DFT results

KPrS₂ (R3̄m, rhombohedral)
functional: SevenNet-0 (machine-learned potential)
unit cell volume (hexagonal axes): 344.1 Å³
number of atoms in the cell: 12

CrCoB (Pnma)
functional: r²SCAN
unit cell volume (12 atoms): 110.5 Å³
volume per atom: 9.210 Å³